Task: estimate the r2SCAN+SOC result for HfTi5NbN7 [Imm2].
Answer: density of electronic states g(E) within roughly 0.4 eV on either side of the Fermi level 0.413 states/eV per atom